crystal & symmetry & theory & remark & formation energy [eV per atom] \\
\hline
Zr$_3$Ti$_2$Pt$_3$ & P6$_3$/mcm & DFT (r2SCAN) & - & -0.97 \\
Ba8In2Ga & P-1 & DFT (PBEsol) & - & -0.26 \\
Th$_3$AmO$_8$ & R$\bar{3}$m & DFT (r2SCAN) & - & -3.90 \\
HfTi$_2$PdNi$_3$P$_4$ & Pm & hybrid DFT (HSE06) & - & -1.06 \\
NiCu$_2$Au & P4/mmm & DFT (r2SCAN) & - & 0.04 \\
WRh$_3$ & P6$_3$/mmc & DFT (r2SCAN) & - & -0.28 \\
Ti3Pd2Zn2 & R-3m & DFT (r2SCAN) & - & -0.40 \\
CoNi$_8$ & I4/mmm & DFT (r2SCAN) & - & -0.01 \\
ZrMoSi$_2$ & Pmm2 & hybrid DFT (HSE06) & doubtful: it includes the strain energy of another functional's geometry & -0.36 \\
Y$_2$TiPt$_9$ & P4/mmm & DFT (r2SCAN) & - & -1.02 \\
Cu$_2$ZnGeTe$_4$ & I$\bar{4}$2m & DFT (r2SCAN) & - & -0.24 \\
Sr6MgFe2WO14 & P4/n & r2SCAN+U & - & -2.70 \\
U$_3$Os$_2$NiAl$_3$ & P$\bar{6}$2m & MACE-MPA-0 (machine-learned potential) & - & -0.34 \\
YHf$_{44}$B$_{90}$ & Cmmm & DFT (r2SCAN) & - & -1.06 \\
InGe$_2$Te$_3$ & P$\bar{3}$m1 & DFT (r2SCAN) & - & -0.12 \\
Ta$_2$VB$_4$ & Immm & RPA@r2SCAN & - & -0.77 \\
RbKNa$_2$Bi$_2$Si$_2$O$_7$(CO$_3$)$_2$ & P1 & r2SCAN+rVV10 & - & -2.08 \\
LaPd$_2$Ag$_3$ & P6/mmm & r2SCAN+rVV10 & - & -0.41 \\
RuAg$_2$Cu$_3$ & P3m1 & DFT (r2SCAN) & doubtful: it includes the strain energy of another functional's geometry & 0.24 \\
MgNi$_2$Ga & P4$_2$/mmc & DFT (r2SCAN) & - & -0.28 \\
Co$_2$WSi$_3$ & P$\bar{4}$m2 & RPA@r2SCAN & - & -0.23 \\
Al3B3As4Sb2 & P3m1 & DFT (r2SCAN) & - & 0.03 \\
Nb$_{10}$Si$_7$ & P$\bar{3}$1m & hybrid DFT (HSE06) & - & -0.75 \\
Mg$_2$Cd$_2$ZnSe$_5$ & I$\bar{4}$m2 & DFT (r2SCAN) & - & -1.05 \\